{"compound": "Ni2 Se1 Te1", "space_group": "Amm2", "method": "r2SCAN", "energy above hull [meV/atom]": 118, "cohesive energy [eV/atom]": 3.68, "states at Fermi level [per eV per atom]": 0.52, "unenhanced Sommerfeld coefficient [mJ/(mol K²)]": 4.88, "density [g/cm³]": 7.49, "formation energy with spin-orbit coupling [eV/atom]": -0.151}